Calculated properties

r²SCAN predicts that L10 PdAg [P4/mmm] (along: 0 0 1) has an ideal tensile strength along the c axis of 20.47 GPa and a tensile strain at maximum stress of 36 %.